Simulation summary

At the r²SCAN+rVV10 with HSE06 band edges level, ZrSSe on In2Se3-up (remark: this method failed a lab check: barrier for holes) shows a hole barrier from the lower sheet into the upper of -0.563 eV.
According to r²SCAN+rVV10 with HSE06 band edges, PtSSe on PtTe2 (remark: this method failed a lab check: barrier for holes) has a hole barrier from the lower sheet into the upper of 1.400 eV.